Simulation summary

formula; symmetry; theory; result
ReNb3S4Se4; No. 156; GFN1-xTB (tight binding); cell volume (12 atoms) 203.6 Å³
BaCoAsO6; No. 149; HISS; "volume of the conventional unit cell (Z = 1) 117.8 Å³; volume per atom 13.09 Å³"
TaMn2Ga; No. 123; PBEsol; "unit cell volume 52.26 Å³; number of formula units Z 1"
TaRuCoZn; No. 216; HISS; "unit cell volume (16 atoms) 214.2 Å³; volume per atom 13.39 Å³"
rhombohedral Bi; No. 166; PBE+D4; unit cell volume (hexagonal axes, 6 atoms) 207.0 Å³
cadmoselite (CdSe); -; PBE+D3(BJ); unit-cell volume (Z = 2) 116.1 Å³
cubic SrSnO3; Pm-3m; AM05; unit-cell volume (5 atoms) 68.46 Å³
KSiH3S; No. 14; HSE06; cell volume (24 atoms) 492.2 Å³
CuCdGaS3; No. 20; r2SCAN+rVV10; "cell volume V (Z = 4) 489.6 Å³; volume per atom 20.40 Å³"
Ga2AlAsTe3; Cm; r²SCAN; "unit cell volume 407.1 Å³; number of formula units Z 2"
SrTl2Se2O8; R-3m; HSE06; cell volume V (hexagonal axes, 39 atoms) 668.2 Å³
Y2Mo2C3; No. 12; r²SCAN; "unit cell volume 207.8 Å³; number of formula units Z 2"